First-principles data

calcium ethanedioate in Pmna; HSE06 hybrid DFT; calculated direct gap E<sub>g</sub>^dir: 4.99 eV
CoPd<sub>2</sub>Sn<sub>4</sub> in R-3m; r2SCAN meta-GGA; calculated E<sub>gap</sub>: 0.0 eV
SrNi<sub>4</sub>C in P6/mmm; r2SCAN meta-GGA; Fermi-level DOS projected onto Sr 4d orbitals (per eV per Sr atom): 0.12; Fermi-level DOS projected onto Ni 3d orbitals (per eV per Ni atom): 0.68; Fermi-level DOS projected onto C 2p orbitals (per eV per C atom): 0.31
MgBeSi<sub>2</sub>As<sub>4</sub> in I-4; r2SCAN meta-GGA (remark: without LO-TO splitting); ω<sub>max</sub>(Γ): 476 cm⁻¹
downeyite (selenious anhydride), at 300 K; r²SCAN+rVV10; phonon frequency below which 50% of the heat is carried: 54 cm⁻¹; phonon frequency below which 90% of the heat is carried: 532 cm⁻¹
MnNbCl6 in P-31c; r²SCAN+U; shear modulus: 4 GPa; modulus of elasticity: 11 GPa
tetragonal FePt (100)/cubic KHgF<sub>3</sub> (110) interface; r²SCAN+rVV10 with HSE06 band edges (remark: this method failed a lab check: a barrier's change between two metals on one substrate); Schottky barrier Φ<sub>n</sub>: 0.08 eV; Schottky barrier Φ<sub>p</sub>: 2.09 eV
Sc<sub>3</sub>Ni<sub>2</sub>Si<sub>4</sub> (001) in Pnma, Sc termination above Ni; r2SCAN meta-GGA; vacuum work function: 3.1 eV
Sr2IrO4 in I4/mmm, (001) surface, ending in O over Sr; r2SCAN meta-GGA; outward relaxation of surface O atoms relative to the slab center: 0.00 Å
Pd<sub>2</sub>Cu<sub>2</sub>Ag<sub>2</sub>Au in C2/m; r2SCAN meta-GGA; electric field gradient V<sub>zz</sub> at Pd: -1.61 ×10²¹ V/m²; Pd quadrupolar coupling constant C<sub>Q</sub> (absolute value): 25.8 MHz; highest ν<sub>NQR</sub>(Pd): 7.73 MHz; electric field gradient V<sub>zz</sub> at Cu: -0.28 ×10²¹ V/m²; Cu-site field-gradient asymmetry parameter: 0.36
ScLa<sub>2</sub> in I4/mmm; vdW-DF3-opt2; density of electronic states g(E) within roughly 0.2 eV on either side of the Fermi level: 1.774 states/eV per atom
Sr<sub>3</sub>Se<sub>2</sub>S (103) in Immm, Sr<sub>3</sub>Se<sub>2</sub>S termination above Sr<sub>3</sub>Se<sub>2</sub>S; r²SCAN+rVV10; mean in-plane tensile surface stress: 0.8 N/m
Zr<sub>5</sub>Li in P4/mmm; MS-PBEl; density of electronic states g(E) within roughly 0.2 eV on either side of the Fermi level: 1.135 states/eV per atom
CeZn<sub>2</sub> in Imma; r2SCAN meta-GGA; g(E<sub>F</sub>): 1.04 per eV per atom
AgCu<sub>5</sub>Zn<sub>4</sub> (110) in P4/mmm, 8.3 Å film; DFT (PBEsol) (remark: doubtful: the cells may differ in a second way, such as a distortion that only some of them made, so their differences needn't come from the stated change); density of electronic states g(E) within roughly 0.2 eV on either side of the Fermi level: 0.348 states/eV per atom
HgIr2S4 in Fd-3m; r2SCAN meta-GGA; mean Bader effective charge Q<sub>B</sub> of Hg: 0.54 e; mean Bader effective charge Q<sub>B</sub> of Ir: 0.61 e; mean Bader effective charge Q<sub>B</sub> of S: -0.44 e